| crystal | space group | method | states at the Fermi level [per eV per atom] |
|---|---|---|---|
| RhNi6Mo2 | No. 12 | r²SCAN | 0.59 |
| AuIr2Mg2Sc5 | No. 127 | r²SCAN | 0.92 |
| ReErB4 | No. 55 | r²SCAN | 0.25 |
| Pd2CaSb2 | No. 139 | r²SCAN | 0.35 |